Simulation summary

compound & space group & theory & n(0) & electronic contribution to the dielectric constant & refractive index at a wavelength of 589 nm & absorption threshold for vertical transitions at α = 1 μm⁻¹ [eV] & theoretical absorption threshold measured from the band-gap energy [eV] & absorption threshold for vertical transitions at α = 10 μm⁻¹ [eV] \\
\hline
CuInCr4Se8 & F-43m & r²SCAN shifted to the HSE06 gap & 3.23 & 10.4 & 4.03 & 0.79 & 0.24 & 1.83 \\